Cs₂Te in Pnma, no. 62 by HSE06 -> calculated lowest direct bandgap 2.65 eV, calculated band-gap energy (incl. SOC) 2.51 eV, calculated spin-orbit-corrected direct band-gap energy 2.51 eV; vs measured: band gap 3.3 eV
NiLuLiGe in F4̄3m, no. 216, (110) facet, 6.5 Å thick layer by PBEsol -> WF 2.9 eV
Ga₄Ta₄Sc₃Hf in I4mm, no. 107, under uniaxial strain of -3% in the [100] direction by PBEsol -> density of states within about 0.4 eV of the Fermi energy 0.771 states/eV per atom, uniaxial stress (+ tensile, − compressive) -8.114 GPa
ZrAgRbF₆ in P312, no. 149 by PBEsol (remark: without LO-TO splitting) -> ω_max(Γ) 556 1/cm